According to r2SCAN with spin–orbit coupling, mobile holes (h⁺) in PdBi2CaO6 in R3 (remark: The undoped crystal's own electrons and holes change the coefficient by 10 μV/K or more up to 10¹⁸ per cm³ at 900 K, and the second set's often at heavier doping and lower temperature too. Those values hang on the gap, and on giving electrons and holes the same relaxation time. r2SCAN usually makes a gap too narrow. HSE06 gives these bands a gap of 2.23 eV) has a 300 K Seebeck coefficient when doped to 1e+18 carriers per cubic centimeter of 592 μV K⁻¹, a 300 K Seebeck coefficient when doped to 1e+19 carriers per cubic centimeter of 394 μV K⁻¹, a 300 K Seebeck coefficient when doped to 1e+20 carriers per cubic centimeter of 209 μV K⁻¹ and a 300 K Seebeck coefficient when doped to 1e+21 carriers per cubic centimeter of 96 μV K⁻¹.
According to r2SCAN, Zn3BeTe4 in P-4m2 (-1.2% biaxial strain in the (100) plane) has a lattice parameter c of 11.91 Å, a mass density of 5.582 g/cm^3, a nearest-neighbor distance averaged over all atoms of 2.566 Å, a shortest center-to-vertex distance in the Te coordination polyhedron of 2.480 Å, a distance from Te to its farthest first-shell neighbor of 2.629 Å and a strain perpendicular to the (100) plane of 0.808 %.
According to r2SCAN, Nb2OsK3O9 in Cmcm has an E_f of -2.34 eV per atom.
According to r2SCAN, a neutral Ga vacancy in wurtzite GaP in P63mc (Ga-rich) has a formation energy E_f of 4.66 eV.
According to r2SCAN, Pd4MnSr2Ge3 in P-4m2 has a Sr 4d PDOS at E_F (states/eV/Sr atom) of 0.39, a Mn 3d PDOS at E_F (states/eV/Mn atom) of 0.20, a Pd 4d PDOS at E_F (states/eV/Pd atom) of 0.25, a Ge 4s PDOS at E_F (states/eV/Ge atom) of 0.036 and a Ge 4p PDOS at E_F (states/eV/Ge atom) of 0.61.
At the r2SCAN level, IrFe3 in P4/mmm shows a magnitude of m_s(Ir) with SOC of 0.80 μB and a total spin magnetic moment with spin-orbit coupling of 9.53 μB per formula unit.
According to r2SCAN, Sr2Pd4In3Bi in P-4m2 has an average QTAIM charge of Sr of 1.44 e, an average QTAIM charge of Pd of -0.88 e, an average QTAIM charge of In of 0.25 e and an average QTAIM charge of Bi of -0.10 e.
At the r2SCAN+rVV10 level, C18H14Cl4N2O6 in P-1 shows an average QTAIM charge of C of 0.35 e, an average QTAIM charge of H of 0.34 e, an average QTAIM charge of O of -1.26 e, an average QTAIM charge of N of -1.38 e and an average QTAIM charge of Cl of -0.19 e.